Calculated properties

When Sb2 Ta1 Ti5 in P-4m2, no. 115 is calculated with MACE-MPA-0 (machine-learned potential), the elastic constant C44 is 40.29 GPa, the isotropic Poisson ratio (VRH) is 0.338, the polycrystalline longitudinal sound velocity is 5.271 km/s, the transverse acoustic velocity vT in polycrystalline form is 2.607 km/s and the Debye temperature (elastic) is 335.0 K.

When O4 Si1 Zn2 in I-42m, no. 121 is calculated with PET-OMat-S (machine-learned potential), the elastic constant C44 is 52.75 GPa, the isotropic Poisson ratio (VRH) is 0.339, the polycrystalline longitudinal sound velocity is 5.995 km/s, the transverse acoustic velocity vT in polycrystalline form is 2.956 km/s and the Debye temperature (elastic) is 422.1 K. Measurements on O4 Si1 Zn2 (willemite, R-3) find a Debye temperature of 815 K (298 K, calorimetric, effective value from heat capacity at room temperature).